Calculated properties

Ru3PaB (space group Pm-3m) by DFT (r2SCAN) → cell volume 72.75 Å³, number of formula units Z 1
Ru2YbSi2 (space group I4/mmm) by DFT (PBEsol) → cell volume 162.1 Å³, number of atoms in the cell 10, volume per atom 16.21 Å³
Nb2HfCN2 (space group Imm2) by DFT (PBEsol) → cell volume (Z = 2) 132.1 Å³
Cu2GeSe3 (space group Cc) by hybrid DFT (HSE06) → cell volume 523.9 Å³, number of formula units Z 4
AuCaBaO2Cl (space group P2/m) by r2SCAN+D3(BJ) → cell volume (Z = 2) 264.2 Å³
LiBO2 (space group C2/c) by r2SCAN+D3(BJ) → cell volume 152.6 Å³, number of atoms in the cell 16
Sn3Bi2Sb6 (space group R3m) by DFT (r2SCAN) → cell volume (hexagonal axes, Z = 3) 1023 Å³
Zn2HgMgTe4 (space group P-4m2) by PBE+D3(BJ) → cell volume 248.1 Å³, number of formula units Z 1
HfMo2N3 (space group P63/mmc) by DFT (PBE) → cell volume 129.0 Å³, number of atoms in the cell 12, volume per atom 10.75 Å³
CaAg (space group Cmcm) by DFT (r2SCAN) → cell volume (Z = 4) 214.4 Å³
Zn4PS2Cl (space group I-42m) by DFT (r2SCAN) → cell volume 329.4 Å³, number of atoms in the cell 16
SiSn (space group I-4m2) by DFT (PBE) → cell volume 87.80 Å³, number of formula units Z 2, volume per atom 21.95 Å³
TiVIn2 (space group P4/mmm) by DFT (r2SCAN) → cell volume (Z = 1) 74.92 Å³
Al2LiSc2 (space group P4/mbm) by PET-OMAD-S (machine-learned potential) → cell volume 198.1 Å³, number of atoms in the cell 10
ZnGeN2 (space group R3m) by DFT (PBE) → cell volume (hexagonal axes, Z = 3) 143.8 Å³
AuHf10C8S3 (space group C2/m) by DFT (r2SCAN) → cell volume 1281 Å³, number of formula units Z 4, volume per atom 14.56 Å³
GaY2Sc3N6 (space group P-6m2) by DFT (r2SCAN) → cell volume 173.0 Å³, number of formula units Z 1, volume per atom 14.42 Å³
alpha-cristobalite SiO2 by MACE-MPA-0 (machine-learned potential) → cell volume 186.1 Å³, number of atoms in the cell 12
OsRuRh8 (space group P2/m) by r2SCAN+rVV10+SOC → cell volume 136.1 Å³, number of formula units Z 1, volume per atom 13.61 Å³
Rb2ScAlF4Cl4 (space group I4/mmm) by hybrid DFT (HSE06) → cell volume (24 atoms) 511.3 Å³
V3Nb2 (space group R-3m) by BEEF-vdW → cell volume (hexagonal axes, Z = 3) 231.6 Å³
MoO3 (space group Ama2) by r2SCAN+rVV10 → cell volume (Z = 4) 198.1 Å³
orthorhombic Ag8SiS6 by DFT (r2SCAN) → cell volume 1190 Å³, number of formula units Z 4
NiCoFe2 (space group P4/mmm) by DFT (PBEsol) → cell volume 43.19 Å³, number of formula units Z 1